First-principles data

[r2SCAN+SOC] WCaSrBaO6 [P-1, #2], electrons in the conduction band: Seebeck coefficient at 300 K (doping 1e+18 per cm³) = -590 μV/K, Seebeck coefficient at 300 K (doping 1e+19 per cm³) = -393 μV/K, Seebeck coefficient at 300 K (doping 1e+20 per cm³) = -210 μV/K, Seebeck coefficient at 300 K (doping 1e+21 per cm³) = -80 μV/K